Simulation summary

Task: estimate the r2SCAN result for CrBa3O6 (Cmc21).
Answer: single-axis rms displacement u_rms (Ba, 298 K) 0.116 Å, single-axis rms displacement u_rms (Cr, 298 K) 0.117 Å and single-axis rms displacement u_rms (O, 298 K) 0.154 Å